DFT results

- rhombohedral RbKTi4(PO4)6 in R-3, rhombohedral: DFT (r2SCAN) electron density of states mass 12 m_e, effective density of conduction states at 300 K 1.1e+21 per cm³, distance to the next conduction band 0.00 eV, hole mass 4.8 m_e, hole density of states mass 4.4 m_e, effective density of valence states at 300 K 2.3e+20 per cm³